Computed values

When α-nickel pyrophosphate [P2_1/c] is calculated with r2SCAN+U, the K/G is 2.06, the v_l is 7.44 km s⁻¹, the transverse sound velocity is 4.04 km s⁻¹, the mean sound speed is 4.51 km s⁻¹, the Debye temperature T_D is 608 K and the κ_min is 1.8 W m⁻¹ K⁻¹.

When SrCa3Ni2 [C2/m] is calculated with r2SCAN+rVV10, the mean Bader charge on strontium atoms is 1.02 e, the mean Bader charge on calcium atoms is 0.83 e and the mean Bader charge on nickel atoms is -1.76 e.

We ran r2SCAN+rVV10 on I4/mmm NbGa3(112) on P4/mmm Ca3BN3(110) and found that its shortest interfacial contact distance is 1.93 Å and its interface dipole (ID) is 2.33 eV.

We ran HSE06 on SrEuAg2As2 [P-3m1] and found that its calculated bandgap is 0.13 eV.